First-principles data

BEEF-vdW run on AuCaP in Cmcm finished: volume of the conventional unit cell (Z = 4) = 260.0 Å³
HSEsol run on AlCdSbTe in R3m finished: volume of the conventional unit cell (hexagonal axes, Z = 6) = 747.6 Å³, volume per atom = 31.15 Å³